Simulation summary

| crystal | space group | method | result |
|---|---|---|---|
| Sn3GeO8 | P2 | DFT-PBEsol | unit cell volume 135.1 Å³; number of atoms in the cell 12; volume per atom 11.26 Å³ |
| HfNbCP | P4/mmm | DFT-PBEsol | unit cell volume (4 atoms) 56.60 Å³ |
| Mg5Ag4Ga | P4/mmm | DFT-r2SCAN | unit cell volume (10 atoms) 181.3 Å³ |
| Li4NH (lithium nitride hydride) | I41/a | DFT-PBEsol | unit cell volume (24 atoms) 227.3 Å³; volume per atom 9.469 Å³ |
| Ba4NiRh2Zn | P-6m2 | r2SCAN+rVV10 | unit cell volume 276.1 Å³; number of atoms in the cell 8 |
| La9MgIn2 | P4/mmm | DFT-r2SCAN | unit cell volume (Z = 1) 397.6 Å³; volume per atom 33.13 Å³ |
| TeSe3O8 | Pm | r2SCAN+D3(BJ) | unit cell volume (Z = 1) 172.8 Å³ |
| CaBeO2 | P3121 | DFT-r2SCAN | unit cell volume 125.8 Å³; number of atoms in the cell 12 |
| Zn4SnSe5 | I4/mmm | PET-OMat-S (machine-learned potential) | unit cell volume (20 atoms) 423.1 Å³; volume per atom 21.16 Å³ |
| TmCo3P2 | Pmmn | DFT-r2SCAN | unit cell volume (Z = 6) 455.4 Å³; volume per atom 12.65 Å³ |
| SnGeS2 | Pmc21 | r2SCAN+rVV10 | unit cell volume (8 atoms) 181.4 Å³ |
| Sr4Zn | Pm-3m | DFT-r2SCAN | unit cell volume (5 atoms) 250.7 Å³; volume per atom 50.14 Å³ |
| Sr2GeS4 | P21/m | DFT-r2SCAN | unit cell volume (Z = 2) 355.2 Å³ |
| LaBiV2O8 | I-4m2 | PET-MAD-S 1.6 (machine-learned potential) | unit cell volume 353.2 Å³; number of atoms in the cell 24 |
| CaMg3AsSe2Cl | Immm | DFT-PBEsol | unit cell volume 349.0 Å³; number of atoms in the cell 16; volume per atom 21.81 Å³ |
| Y2HfTi3Rh6 | I4mm | DFT-r2SCAN | unit cell volume 406.8 Å³; number of atoms in the cell 24 |
| Bi2RuFeO6 | P4/mmm | DFT-PBEsol | unit cell volume (10 atoms) 118.4 Å³; volume per atom 11.84 Å³ |
| A15 Nb3Si | - | DFT-HSE06 | unit cell volume (8 atoms) 131.1 Å³ |
| Nb4AlC2 | Cmcm | DFT-r2SCAN | unit cell volume (28 atoms) 393.1 Å³; volume per atom 14.04 Å³ |
| SnZn3O4 | P3m1 | PET-OMat-S (machine-learned potential) | unit cell volume 111.4 Å³; number of atoms in the cell 8 |
| In2AlP3 | P-3m1 | DFT-PBEsol | unit cell volume (Z = 1) 113.2 Å³; volume per atom 18.86 Å³ |
| Sc3Y2Al3N8 | Cm | DFT-PBE | unit cell volume (32 atoms) 371.2 Å³ |
| CaWO4 | I41/a | SCAN | unit cell volume (Z = 4) 308.9 Å³ |
| FrAt (francium astatide) | Pm-3m | r2SCANh | unit cell volume 109.1 Å³; number of formula units Z 1 |